Simulation summary

formula; symmetry; case; functional; remark; result
Gd3FeAlS7; P63, #173; -; r²SCAN; -; "effective density of valence states at 300 K 1.7e+20 per cm³; distance to the next valence band of its spin 0.80 eV; distance to the valence top of the other spin 0.01 eV"
NbV2W3Mo6; Cmmm, #65; -; r²SCAN; -; "reflectance (450 nm) 59 %; reflectance (550 nm) 58 %; reflectance (633 nm) 60 %; reflectance (650 nm) 61 %"
ordered Mg0.5Zn0.5S; P3m1, #156; (11-20) facet, 9.7 Å film; PET-OMat-S (machine-learned potential); -; surface energy 0.43 J/m2
ZrCu2Ga; P4/mmm, #123; -; HSE12s; -; calculated band gap 0.00 eV
CuMgP4O12; C2/c, #15; -; r²SCAN; without LO-TO splitting; top optical phonon 1330 cm-1
Hf2Mn2Si2C; C2/m, #12; -; r²SCAN; -; "plasma frequency 2.40 eV; rms Fermi velocity 2.66 ×10⁵ m/s; resistivity times mean free path 25.0 ×10⁻¹⁶ Ω m²; lowest plasma frequency 2.00 eV; highest plasma frequency 2.61 eV; resistivity times mean free path along best axis 22.7 ×10⁻¹⁶ Ω m²"
Sr2AlAsO6; Fm-3m, #225; -; DD-r2SCANH; -; calculated smallest direct gap 4.570 eV
cubic CaTe(100)/tetragonal BaTiO3(100) interface; -; -; r2SCAN+rVV10 with HSE06 band edges; -; "valence offset (film less substrate) 3.14 eV; conduction offset (film less substrate) 1.88 eV"
Ti6TaIn5; Cmmm, #65; -; r²SCAN; -; net moment 0.00 μB/atom
Ni7Zn3; C2/m, #12; -; r²SCAN; -; net moment 0.25 μB/atom
cubic Ta(100) on tetragonal AgGaTe2(101); -; -; r2SCAN+rVV10; -; "shortest distance across 2.82 Å; interface dipole -0.771 eV"
SrIrGe3; I4mm; neutral Ge vacancy (5-fold site), 25-atom cell, from the pure elements; PET-OMat-S (machine-learned potential); -; defect formation energy 1.90 eV